{"compound": "Ti3FeS6", "space_group": "R-3", "method": "DFT-r2SCAN", "cell volume V (hexagonal axes, Z = 3) [Å³]": 492.7}
{"compound": "Pt2GeSi2", "space_group": "P6_3/mmc", "method": "MACE-MPA-0 (machine-learned potential)", "cell volume [Å³]": 167.2, "number of atoms in the cell": 10}
{"compound": "YPt2Sn", "space_group": "Fm-3m", "method": "AM05", "cell volume (Z = 4) [Å³]": 302.9}
{"compound": "CaHfNi2Sb2", "space_group": "I-42d", "method": "DFT-r2SCAN", "cell volume (Z = 4) [Å³]": 477.8}
{"compound": "Fr2Ga2Sb2O", "space_group": "C2/m", "method": "DFT-HSE06", "unit cell volume [Å³]": 450.7, "number of atoms in the cell": 14}
{"compound": "Sr2BiTaO6", "space_group": "C2/m", "method": "SCAN", "volume of the unit cell (Z = 2) [Å³]": 294.9}
{"compound": "CaZrPt2Sn", "space_group": "I-4m2", "method": "DFT-HSE06", "unit cell volume (Z = 2) [Å³]": 220.3}
{"compound": "Ta2Cu", "space_group": "P4/mmm", "method": "PW91", "cell volume V (3 atoms) [Å³]": 54.05}
{"compound": "In2NSb", "space_group": "R3m", "method": "DFT-PBEsol", "unit cell volume (hexagonal axes, 12 atoms) [Å³]": 280.6}
{"compound": "Cs3Tl2GaO6", "space_group": "C2/m", "method": "DFT-PBEsol", "unit cell volume [Å³]": 402.0, "number of atoms in the cell": 24, "volume per atom [Å³]": 16.75}
{"compound": "Ta4CN3", "space_group": "Pm-3m", "method": "DFT-r2SCAN", "conventional cell volume (Z = 1) [Å³]": 86.35}
{"compound": "double perovskite Sr2ErMoO6", "method": "r2SCAN+rVV10", "unit cell volume [Å³]": 271.4, "number of atoms in the cell": 20}
{"compound": "MgZrO3", "space_group": "R-3c", "method": "rigid-ion Morse (force field)", "volume of the unit cell (hexagonal axes, Z = 6) [Å³]": 362.5, "volume per atom [Å³]": 12.08}
{"compound": "K16LiV8Mn7H48", "space_group": "P-3m1", "method": "r2SCAN+rVV10", "unit cell volume [Å³]": 1018, "number of formula units Z": 1}
{"compound": "WMoAl2", "space_group": "Pmmm", "method": "DFT-r2SCAN", "cell volume V [Å³]": 60.96, "number of formula units Z": 1}
{"compound": "CuCoInO4", "space_group": "P4_122", "method": "r2SCAN+U", "unit cell volume [Å³]": 317.8, "number of atoms in the cell": 28}
{"compound": "LiWMoO3(PO4)2", "space_group": "Cm", "method": "r2SCAN+U", "cell volume (Z = 2) [Å³]": 395.2}
{"compound": "Pb4SSe3", "space_group": "C2/m", "method": "DFT-r2SCAN", "unit cell volume (16 atoms) [Å³]": 460.3}
{"compound": "Ba2ZrTiO6", "space_group": "P4/mmm", "method": "DFT-r2SCAN", "unit cell volume (10 atoms) [Å³]": 138.7, "volume per atom [Å³]": 13.87}
{"compound": "zincblende GaBi", "method": "DFT-PBEsol", "unit cell volume [Å³]": 253.3, "number of formula units Z": 4}
{"compound": "GaAl7Ge8O28", "space_group": "P1", "method": "DFT-HSE06", "cell volume V [Å³]": 510.8, "number of atoms in the cell": 44, "volume per atom [Å³]": 11.61}
{"compound": "Sn8P7S", "space_group": "Fm-3m", "method": "DFT-r2SCAN", "unit cell volume [Å³]": 1393, "number of formula units Z": 4}
{"compound": "HfO2", "space_group": "Pmn2_1", "method": "DFT-r2SCAN", "conventional cell volume (Z = 2) [Å³]": 65.97}
{"compound": "LaAuTi2O6", "space_group": "P4/mmm", "method": "MACE-MPA-0 (machine-learned potential)", "cell volume V (Z = 1) [Å³]": 120.4}
{"compound": "TiIn3N4", "space_group": "Pm-3m", "method": "DFT-PBEsol", "volume of the unit cell [Å³]": 95.77, "number of formula units Z": 1}
{"compound": "brannerite-type ZnV2O6", "method": "r2SCAN+U", "volume of the unit cell (18 atoms) [Å³]": 200.2}
{"compound": "chalcopyrite AgAlTe2", "method": "PET-MAD-S 1.6 (machine-learned potential)", "unit cell volume (16 atoms) [Å³]": 491.1}
{"compound": "SnGeSi2O8", "space_group": "Cmmm", "method": "DFT (LDA)", "cell volume V [Å³]": 216.0, "number of formula units Z": 2, "volume per atom [Å³]": 9.001}
{"compound": "IrCoNiSi6", "space_group": "I4mm", "method": "DFT-PBE", "cell volume V (Z = 2) [Å³]": 250.4}
{"compound": "GaBiTe2", "space_group": "P-1", "method": "DFT (LDA)", "cell volume V [Å³]": 235.2, "number of atoms in the cell": 8}
{"compound": "Pb16O15Te", "space_group": "Cm", "method": "HSE06+D3", "cell volume V [Å³]": 1281, "number of atoms in the cell": 64, "volume per atom [Å³]": 20.01}
{"compound": "CdHe2TiF6", "space_group": "Fm-3m", "method": "SevenNet-l3i5 (machine-learned potential)", "volume of the unit cell [Å³]": 562.5, "number of atoms in the cell": 40, "volume per atom [Å³]": 14.06}